Li4Ba3Si2N6 (space group C2/m) was studied in r2SCAN meta-GGA, where its electron mass (along b) equals 0.36 m_e, its electron mass (at 5° from a) equals 1.1 m_e and its electron mass (at 5° from the normal to the ab plane) equals 11 m_e.
Within r2SCAN meta-GGA, Rb₂Dy₄Cu₄S₉ (space group C2/m, #12) is found to have an electron mass (along b) of 0.30 m_e and an electron mass (along a) of 1.1 m_e.
Within r2SCAN+rVV10, Cs2CdCl3F (space group Immm) is found to have an electron mass (along b) of 0.42 m_e, an electron mass (along c) of 0.55 m_e and an electron mass (along a) of 0.56 m_e.
BaSr₂CaSe₄ (space group P2/m, #10) was studied in r2SCAN+rVV10, where its electron mass (at 2° from [10−1]) equals 0.44 m_e and its electron mass (across that direction) equals 0.41 m_e.
Within r2SCAN meta-GGA, RbKPdH₂ (space group I4mm, #107) is found to have an electron mass (in the ab plane) of 0.30 m_e and an electron mass (along c) of 0.73 m_e.
Rb4K2Fe2O5 (space group C2/m) was studied in r2SCAN+U, where its electron mass (along b) equals 0.51 m_e, its electron mass (along [101]) equals 0.52 m_e and its electron mass (along [10−1]) equals 0.68 m_e.
Ba₆Y₂PtRu₃O₁₈ (space group P3m1, #156) was studied in r2SCAN meta-GGA, where its electron mass (in the ab plane) equals 2.4 m_e.
AgV(SO₄)₂ (space group C2/m, #12) was studied in r2SCAN+U, where its electron mass (along b) equals 1.3 m_e and its electron mass (at 3° from the normal to the bc plane) equals 9.6 m_e.